Calculated properties

Ti<sub>5</sub>Sb<sub>3</sub>N (P6<sub>3</sub>/mcm, No. 193) by r2SCAN => energy above the hull (EAH) 49 meV/atom, cohesive energy of the solid 4.82 eV per atom, density of states at the Fermi energy 0.69 per eV per atom, unrenormalized Sommerfeld coefficient γ<sub>0</sub> 14.67 mJ/(mol K²), D<sub>calc</sub> 6.82 g/cm^3, formation energy per atom including spin-orbit coupling -0.831 eV per atom
Ni<sub>3</sub>CuGa<sub>2</sub> (P-3m1, No. 164) by r2SCAN => energy above the hull (EAH) 22 meV/atom, cohesive energy of the solid 4.21 eV per atom, density of states at the Fermi energy 0.51 per eV per atom, unrenormalized Sommerfeld coefficient γ<sub>0</sub> 7.26 mJ/(mol K²), D<sub>calc</sub> 9.10 g/cm^3
FePdIrO<sub>6</sub> (P-31c, No. 163) by r2SCAN+U => energy above the hull (EAH) 84 meV/atom, density of states at the Fermi energy 0.26 per eV per atom, unrenormalized Sommerfeld coefficient γ<sub>0</sub> 5.58 mJ/(mol K²), D<sub>calc</sub> 7.96 g/cm^3, formation energy per atom including spin-orbit coupling -0.948 eV per atom
LaCu2GaAl (P4/nmm) by r2SCAN => energy above the hull (EAH) 71 meV/atom, cohesive energy of the solid 4.05 eV per atom, density of states at the Fermi energy 0.65 per eV per atom, unrenormalized Sommerfeld coefficient γ<sub>0</sub> 7.65 mJ/(mol K²), D<sub>calc</sub> 6.48 g/cm^3
SrRu3O9 (P21/m) by r2SCAN => energy above the hull (EAH) 53 meV/atom, cohesive energy of the solid 4.94 eV per atom, density of states at the Fermi energy 0.38 per eV per atom, unrenormalized Sommerfeld coefficient γ<sub>0</sub> 11.7 mJ/(mol K²), D<sub>calc</sub> 5.60 g/cm^3
SrPdGa<sub>3</sub> (Cmcm, No. 63) by r2SCAN => energy above the hull (EAH) 0.0 meV/atom, cohesive energy of the solid 3.54 eV per atom, density of states at the Fermi energy 0.27 per eV per atom, unrenormalized Sommerfeld coefficient γ<sub>0</sub> 3.15 mJ/(mol K²), D<sub>calc</sub> 6.65 g/cm^3
ScZr<sub>2</sub>Rh (Immm, No. 71) by r2SCAN => energy above the hull (EAH) 80 meV/atom, cohesive energy of the solid 5.67 eV per atom, density of states at the Fermi energy 0.80 per eV per atom, unrenormalized Sommerfeld coefficient γ<sub>0</sub> 7.56 mJ/(mol K²), D<sub>calc</sub> 6.74 g/cm^3
La<sub>3</sub>Ag<sub>3</sub>Zn (C2/m, No. 12) by r2SCAN => energy above the hull (EAH) 26 meV/atom, cohesive energy of the solid 3.40 eV per atom, density of states at the Fermi energy 0.87 per eV per atom, unrenormalized Sommerfeld coefficient γ<sub>0</sub> 14.35 mJ/(mol K²), D<sub>calc</sub> 7.17 g/cm^3
fluorite-type yttrium dihydride (YH2) by r2SCAN => energy above the hull (EAH) 0.0 meV/atom, cohesive energy of the solid 3.73 eV per atom, density of states at the Fermi energy 0.22 per eV per atom, unrenormalized Sommerfeld coefficient γ<sub>0</sub> 1.53 mJ/(mol K²), D<sub>calc</sub> 4.29 g/cm^3; vs lab value: density = 4.3 g/cm³
Mn3GaC (Pm-3m) by r2SCAN => energy above the hull (EAH) 0.0 meV/atom, cohesive energy of the solid 4.19 eV per atom, density of states at the Fermi energy 0.46 per eV per atom, unrenormalized Sommerfeld coefficient γ<sub>0</sub> 5.45 mJ/(mol K²), D<sub>calc</sub> 6.50 g/cm^3
Hf4AuC2 (Cmcm) by r2SCAN => energy above the hull (EAH) 41 meV/atom, cohesive energy of the solid 7.12 eV per atom, density of states at the Fermi energy 0.38 per eV per atom, unrenormalized Sommerfeld coefficient γ<sub>0</sub> 6.30 mJ/(mol K²), D<sub>calc</sub> 13.78 g/cm^3, formation energy per atom including spin-orbit coupling -0.841 eV per atom
Ta<sub>5</sub>Mn (Cmmm, No. 65) by r2SCAN => energy above the hull (EAH) 88 meV/atom, cohesive energy of the solid 7.13 eV per atom, density of states at the Fermi energy 0.96 per eV per atom, unrenormalized Sommerfeld coefficient γ<sub>0</sub> 13.56 mJ/(mol K²), D<sub>calc</sub> 15.47 g/cm^3, formation energy per atom including spin-orbit coupling 0.033 eV per atom